Calculations on CaSe·2H2O in P4mm, #99 (compare: mixture) with LDA against the same mixture yield a formation energy with respect to competing phases (LDA) of 48 meV atom⁻¹.